{"formula": "2D heterostructure MoSe2/BiTeCl", "xc": "r²SCAN+rVV10", "remark": "unreliable, as it has next to no gap", "binding energy [meV/Å²]": 12.27, "spacing [Å]": 3.371, "interface dipole [eV]": -0.024}
{"formula": "2D heterostructure ZrNBr/In2Se3-oct", "xc": "r²SCAN+rVV10", "binding energy [meV/Å²]": 12.67, "spacing [Å]": 3.542, "interface dipole [eV]": -0.081}
{"formula": "2D heterostructure InOCl/Mo0.5W0.5Te2", "xc": "r²SCAN+rVV10", "binding energy [meV/Å²]": 11.7, "spacing [Å]": 3.58, "interface dipole [eV]": 0.0112}
{"formula": "2D heterostructure ZrNCl/phosphorene", "xc": "r²SCAN+rVV10", "binding energy [meV/Å²]": 14.19, "spacing [Å]": 3.444, "interface dipole [eV]": -0.103}
{"formula": "YOBr on WSi2N4", "xc": "r²SCAN+rVV10", "binding energy [meV/Å²]": 15.2, "spacing [Å]": 3.40, "interface dipole [eV]": 0.00443}
{"formula": "2D heterostructure PtTeSe/WSi2N4", "xc": "r²SCAN+rVV10", "binding energy [meV/Å²]": 17.1, "spacing [Å]": 3.36, "interface dipole [eV]": 0.218}
{"formula": "2D heterostructure GaS/WSeTe", "xc": "r²SCAN+rVV10", "binding energy [meV/Å²]": 14.79, "spacing [Å]": 3.743, "interface dipole [eV]": 0.004}
{"formula": "YOI on ZrSeS", "xc": "r²SCAN+rVV10", "binding energy [meV/Å²]": 11.8, "spacing [Å]": 3.59, "interface dipole [eV]": -0.0873}